First-principles data

PBE0 gives Ba3Er2P4S16 (space group Pbcn) (remark: 4f levels left out) a computed bandgap energy of 4.19 eV.
r²SCAN predicts that monoclinic Sn5C (space group P2/m) has a magnetic moment of 0.00 μ_B/atom.
HSE06+SOC predicts that conduction electrons in orthorhombic InPO4 (space group Pnma) has a Seebeck coefficient at 300 K and a carrier concentration of 1e+18 cm⁻³ of -379 μV K⁻¹, a Seebeck coefficient at 300 K and a carrier concentration of 1e+19 cm⁻³ of -191 μV K⁻¹ and a Seebeck coefficient at 300 K and a carrier concentration of 1e+20 cm⁻³ of -57 μV K⁻¹.
r2SCAN+rVV10 predicts that Co3PtTe8 (space group C2/m) has an exfoliation energy (E_exf) of 38.2 meV/Å², an exfoliation energy E_exf of 162 meV/atom, an exfoliation energy for a more favorable stacking order of 38.4 meV/Å², a Fermi-level DOS of the isolated layer of 0.49 per eV per atom and a monolayer work function of 5.17 eV.
PBEsol+DMFT predicts that trigonal Cr3Fe3N2 (space group P312) (SL with (m, n) = (2, 2)) has a computed bandgap energy of 0.00 eV.
r²SCAN gives monoclinic MgPd3B (space group C2) a cell volume per atom of 13.9 Å^3/atom.
r²SCAN predicts that monoclinic Mg8PdSi2 (space group C2/m) has a ρλ along the worst axis of 34.6 ×10⁻¹⁶ Ω m².
r²SCAN gives a dilute O solute on N's site in MgZr5N6 (space group C2/m) an enthalpy of dissolution per solute atom at saturation of 1.35 eV and a solute misfit volume of 0.0 Å³ per solute atom.